Simulation summary

- SrCa3Au4Sb4 (No. 42): PET-OMAD-S (machine-learned potential) cell volume V (48 atoms) 1215 Å³
- CuHg2AlTe4 (No. 8): DFT (PBEsol) unit cell volume (Z = 2) 486.4 Å³, volume per atom 30.40 Å³
- In4PN3 (No. 215): DFT (PBE) cell volume (Z = 1) 147.1 Å³
- LiCuGa2Se4 (No. 82): HSE06 hybrid DFT unit cell volume (16 atoms) 362.8 Å³, volume per atom 22.68 Å³